compound & symmetry & system & theory & result \\
\hline
tetragonal CeMnAs$_2$O$_8$ & I$\bar{4}$m2 & - & r²SCAN+U & heat capacity at constant volume (50 K) 43 J/(mol K); heat capacity at constant volume (100 K) 110 J/(mol K); heat capacity at constant volume (200 K) 186 J/(mol K); heat capacity at constant volume (298 K) 226 J/(mol K); heat capacity at constant volume (600 K) 274 J/(mol K); heat capacity at constant volume (1000 K) 289 J/(mol K) \\
MgGeP2 & I-42d & - & GGA-PBEsol & α$_{V}$/3 (300 K) 3.016 ×10⁻⁶ K⁻¹; mode-averaged Grüneisen parameter at T = 300 K 0.374; isobaric heat capacity C$_{p}$ at T = 300 K 87.32 J/(mol K); S_298.15 105.44 J/(mol K) \\
NdCuGe2 & Cmcm & - & r²SCAN & convex hull distance ΔE$_{hull}$ 7 meV/atom; electronic DOS g(E$_{F}$) 0.21 per eV per atom; γ$_{band}$ 1.96 mJ/(mol K²); mass density 7.61 g/cm3 \\
tetragonal Sc$_{2}$ZnIn & P4/mmm, tetragonal & - & r²SCAN & convex hull distance ΔE$_{hull}$ 35 meV/atom; crystal binding energy relative to isolated atoms 3.43 eV atom⁻¹; electronic DOS g(E$_{F}$) 0.78 per eV per atom; γ$_{band}$ 7.32 mJ/(mol K²); mass density 5.47 g/cm3 \\
tetragonal Sc$_{2}$TiZnC & P4/mmm, tetragonal & - & r²SCAN & convex hull distance ΔE$_{hull}$ 81 meV/atom; crystal binding energy relative to isolated atoms 4.88 eV atom⁻¹; electronic DOS g(E$_{F}$) 0.43 per eV per atom; γ$_{band}$ 5.05 mJ/(mol K²); mass density 4.27 g/cm3 \\
tetragonal BaAg$_{2}$Se$_{2}$ & I4/mmm, tetragonal & - & r²SCAN & S_298.15 244.25 J/(mol K) \\
CdAs2 & I4122 & at 1.5 GPa & PET-OMAD-S (machine-learned potential) & minimum optical phonon frequency ω$_{min}$ at the Γ point (imaginary modes negative) 42.70 1/cm; α$_{V}$/3 (300 K) 7.563 ×10⁻⁶ K⁻¹; mode-averaged Grüneisen parameter at T = 300 K 0.641; isobaric heat capacity C$_{p}$ at T = 300 K 71.64 J/(mol K); S_298.15 120.93 J/(mol K) \\
Ti2Cu3Al & P63/mmc & (10-10) surface, 4.3 Å film & PBEsol+DMFT & γ$_{el}$ 41.880 mJ/(mol K²) \\
monoclinic SrAuO$_{2}$ & C2/m, monoclinic & - & r²SCAN & heat capacity at constant volume (50 K) 25.6 J/(mol K); heat capacity at constant volume (100 K) 47.2 J/(mol K); heat capacity at constant volume (200 K) 72.4 J/(mol K); heat capacity at constant volume (298 K) 84.4 J/(mol K); heat capacity at constant volume (600 K) 95.2 J/(mol K); heat capacity at constant volume (1000 K) 98.0 J/(mol K) \\
orthorhombic Sc$_{3}$ZrNi$_{2}$ & Pmc2$_{1}$, orthorhombic & - & r²SCAN & convex hull distance ΔE$_{hull}$ 20 meV/atom; crystal binding energy relative to isolated atoms 4.84 eV atom⁻¹; electronic DOS g(E$_{F}$) 0.95 per eV per atom; γ$_{band}$ 13.38 mJ/(mol K²); mass density 5.11 g/cm3 \\
tetragonal V$_{4}$GaAl$_{4}$ & I4/mmm, tetragonal & - & r²SCAN & crystal binding energy relative to isolated atoms 4.23 eV atom⁻¹; electronic DOS g(E$_{F}$) 0.35 per eV per atom; γ$_{band}$ 7.38 mJ/(mol K²); mass density 4.79 g/cm3 \\
TaCrMn & Imma & - & r²SCAN & convex hull distance ΔE$_{hull}$ 90 meV/atom; crystal binding energy relative to isolated atoms 4.89 eV atom⁻¹; electronic DOS g(E$_{F}$) 1.00 per eV per atom; γ$_{band}$ 7.05 mJ/(mol K²); mass density 11.64 g/cm3; energy of formation including the spin-orbit interaction -0.002 eV atom⁻¹ \\